orthorhombic NbWMo<sub>2</sub> in No. 35 was studied in PBE, where its unit-cell volume (Z = 2) equals 131.0 Å³.
tetragonal InAlSb<sub>2</sub> in No. 115 was studied in PBE, where its conventional cell volume equals 133.7 Å³, its number of atoms in the cell equals 4 and its volume per atom equals 33.44 Å³.
rhombohedral TlYTe<sub>2</sub> in No. 166 was studied in r²SCAN+rVV10, where its unit cell volume (hexagonal axes) equals 409.3 Å³, its number of formula units Z equals 3 and its volume per atom equals 34.11 Å³.
trigonal CaHfBr<sub>6</sub> in No. 162 was studied in PBE0, where its cell volume V (Z = 1) equals 349.9 Å³ and its volume per atom equals 43.74 Å³.
Within r²SCAN+rVV10, GeAs2Se5 in P4/mmm is found to have a unit cell volume (Z = 1) of 172.2 Å³.
rhombohedral Ta<sub>8</sub>Os in No. 148 was studied in r2SCAN, where its volume of the conventional unit cell (hexagonal axes, Z = 3) equals 471.7 Å³.
Within PBEsol, orthorhombic Be<sub>2</sub>AsN<sub>3</sub> in No. 36 is found to have a cell volume V (24 atoms) of 206.8 Å³.
Within r²SCAN+rVV10, ZrSnO3 in R-3 is found to have a cell volume V (hexagonal axes, 30 atoms) of 516.9 Å³ and a volume per atom of 17.23 Å³.
tetragonal BaMg<sub>2</sub>Pb<sub>2</sub> in No. 129 was studied in r2SCAN, where its volume of the unit cell (10 atoms) equals 305.6 Å³.
rhombohedral PAt<sub>3</sub> in No. 148 was studied in vdW-DF2 (remark: doubtful: it relaxed to a cell whose proportions differ from the given one's by over 8%), where its conventional cell volume (hexagonal axes) equals 1147 Å³ and its number of atoms in the cell equals 24.
Within MACE-MPA-0 (machine-learned potential), orthorhombic BiPS in No. 62 (remark: doubtful: it relaxed to a cell whose proportions differ from the given one's by over 8%) is found to have a unit cell volume (Z = 4) of 295.6 Å³ and a volume per atom of 24.63 Å³.
Within PET-OMAD-S (machine-learned potential), orthorhombic Mg<sub>4</sub>Al in No. 71 is found to have a unit cell volume (10 atoms) of 209.7 Å³.
Within PET-OMat-S (machine-learned potential), ZrW2 in P63/mmc is found to have a volume of the unit cell of 225.0 Å³ and a number of atoms in the cell of 12.
Within r²SCAN+rVV10, ilmenite magnesium metastannate is found to have a volume of the unit cell (hexagonal axes) of 335.8 Å³ and a number of atoms in the cell of 30.
Within MACE-MPA-0+D3(BJ) (machine-learned potential), HfZr3O8 in C2/c is found to have a conventional cell volume (48 atoms) of 548.4 Å³.
orthorhombic AuGaPAs in No. 25 was studied in PBE, where its unit-cell volume (Z = 1) equals 91.66 Å³ and its volume per atom equals 22.92 Å³.
Within HSE06, rhombohedral Hg<sub>3</sub>Zn<sub>2</sub>STe<sub>4</sub> in No. 160 is found to have a unit-cell volume (hexagonal axes) of 927.5 Å³ and a number of formula units Z of 3.
AgAsS2 in R-3m was studied in revPBE+D3, where its unit-cell volume (hexagonal axes) equals 226.7 Å³ and its number of atoms in the cell equals 12.
tetragonal NaMnSe<sub>2</sub> in No. 119 was studied in r2SCAN, where its unit-cell volume (Z = 2) equals 189.9 Å³.
monoclinic InGa<sub>3</sub>P<sub>2</sub>As<sub>2</sub> in No. 6 was studied in PET-OMat-S (machine-learned potential), where its cell volume V equals 189.2 Å³ and its number of formula units Z equals 1.
Within PBE, zinc-blende aluminum monophosphide is found to have a unit cell volume (Z = 4) of 166.9 Å³.
Within MACE-MPA-0 (machine-learned potential), InAlS3 in R3c is found to have a cell volume (hexagonal axes, 30 atoms) of 595.3 Å³.
orthorhombic V<sub>3</sub>C in No. 62 was studied in r²SCAN+rVV10, where its unit cell volume equals 173.1 Å³, its number of atoms in the cell equals 16 and its volume per atom equals 10.82 Å³.
tetragonal Y<sub>2</sub>Sc<sub>2</sub>Si<sub>2</sub>N in No. 139 was studied in PBEsol, where its cell volume equals 268.4 Å³ and its number of formula units Z equals 2.
tetragonal FeIr<sub>4</sub>Mg<sub>3</sub> in No. 123 was studied in PBEsol, where its unit-cell volume (Z = 1) equals 112.6 Å³.
monoclinic ErYO<sub>2</sub>(SeO<sub>4</sub>) in No. 14 was studied in r²SCAN+rVV10, where its volume of the unit cell equals 475.6 Å³ and its number of atoms in the cell equals 36.
orthorhombic Ba<sub>4</sub>AgSe<sub>3</sub> in No. 47 was studied in r²SCAN+rVV10, where its cell volume equals 293.7 Å³ and its number of atoms in the cell equals 8.
triclinic BaBi<sub>2</sub>F<sub>12</sub> in No. 2 was studied in rVV10, where its unit cell volume (15 atoms) equals 224.9 Å³.
hexagonal Zn<sub>2</sub>Ga<sub>2</sub>O<sub>5</sub> in No. 194 was studied in PBEsol, where its volume of the conventional unit cell (18 atoms) equals 196.7 Å³ and its volume per atom equals 10.93 Å³.
Within r2SCAN, tetragonal YCu<sub>4</sub>Zn<sub>2</sub> in No. 139 is found to have a volume of the unit cell of 202.1 Å³ and a number of formula units Z of 2.
orthorhombic SrYAgSe<sub>3</sub> in No. 63 was studied in HSE06, where its volume of the conventional unit cell equals 618.6 Å³ and its number of formula units Z equals 4.
Within optB86b-vdW, LaScSi in P4/nmm is found to have a volume of the conventional unit cell (6 atoms) of 147.8 Å³ and a volume per atom of 24.63 Å³.